{"compound": "Sr2Zn", "space_group": "C2/m", "method": "r2SCAN", "atomisation energy per atom [eV per atom]": 1.80, "D_calc [g/cm³]": 3.34}
{"compound": "ClF2K", "space_group": "R-3m", "method": "AFQMC", "atomisation energy per atom [eV per atom]": 2.717}
{"compound": "BrITl", "space_group": "I4/mmm", "method": "r2SCAN+rVV10", "atomisation energy per atom [eV per atom]": 2.39, "D_calc [g/cm³]": 5.96, "spin-orbit-corrected formation energy per atom [eV per atom]": -0.564}
{"compound": "AuCuLa6", "space_group": "I4/mmm", "method": "r2SCAN", "atomisation energy per atom [eV per atom]": 4.10, "D_calc [g/cm³]": 7.13, "spin-orbit-corrected formation energy per atom [eV per atom]": -0.241}
{"compound": "IrMo3Te5", "space_group": "P-1", "system": "spin polarization neglected", "method": "r2SCAN+rVV10", "atomisation energy per atom [eV per atom]": 4.50, "DOS at E_F [per eV per atom]": 0.37}
{"compound": "H2Np2PTe", "space_group": "P-3m1", "method": "r2SCAN", "atomisation energy per atom [eV per atom]": 4.24, "D_calc [g/cm³]": 9.69, "spin-orbit-corrected formation energy per atom [eV per atom]": -1.035}
{"compound": "NpTeCl", "space_group": "Pmmn", "method": "r2SCAN+rVV10", "atomisation energy per atom [eV per atom]": 4.69, "D_calc [g/cm³]": 6.26, "spin-orbit-corrected formation energy per atom [eV per atom]": -1.700}
{"compound": "Bi6PuO12", "space_group": "R-3", "method": "r2SCAN", "atomisation energy per atom [eV per atom]": 4.26, "D_calc [g/cm³]": 9.16, "spin-orbit-corrected formation energy per atom [eV per atom]": -1.465}